According to r2SCAN+rVV10, SrOsHgH6 (F-43m) has a conventional cell volume of 381.6 Å³, a number of formula units Z of 4 and a volume per atom of 10.60 Å³.

According to DFT (PBEsol), SrMgO4 (C2) has a unit cell volume of 145.5 Å³ and a number of formula units Z of 2.

According to vdW-DF3-opt2, LaIn3 (Pm-3m) has a volume of the conventional unit cell (4 atoms) of 107.0 Å³.

According to DFT (PBE), TiBiAl2O6 (R32) has a volume of the unit cell (hexagonal axes, 30 atoms) of 311.5 Å³.

According to DFT (r2SCAN), LiCdBi (F-43m) has a volume of the unit cell of 322.0 Å³ and a number of formula units Z of 4.

According to r2SCAN+rVV10, Ba4AuGaSn2 (Amm2) has a unit cell volume (Z = 2) of 586.6 Å³.

At the DFT (r2SCAN) level, URu2Rh (P4/mmm) shows a unit-cell volume of 62.60 Å³ and a number of atoms in the cell of 4.

According to DFT (PBEsol), InGaAl2P4 (P3m1) has a cell volume V (8 atoms) of 172.3 Å³.

According to GFN1-xTB (tight binding), AlB4As3P2 (Fmm2) (remark: doubtful: it relaxed to a cell whose proportions differ from the given one's by over 8%) has a unit cell volume (40 atoms) of 727.0 Å³.

At the DFT (r2SCAN) level, calcium hexaborate (P1) shows a cell volume V (17 atoms) of 130.4 Å³.

At the MACE-MPA-0 (machine-learned potential) level, Ba2Pb2Ta3NbO12 (I4mm) shows a conventional cell volume of 561.5 Å³ and a number of formula units Z of 2.

According to rMS-RPBEl, La6LuGaO (F-43m) has a conventional cell volume (36 atoms) of 1093 Å³ and a volume per atom of 30.36 Å³.